Crystal & Symmetry & System & Method & Share of the heat-carrying phonons' scattering that is by four-phonon collisions at 300 K by the Boltzmann equation in r2SCAN+U [%] & Free path beyond which half of the heat is carried at 300 K by the Boltzmann equation in r2SCAN+U [nm] & Rise in the lattice thermal conductivity in r2SCAN+U at 300 K with one isotope of each element [%] \\
\hline
CuBeO2 & P42/mmc & temperature: 300 & r2SCAN+U & 4.0 & 67.9 & 4.9 \\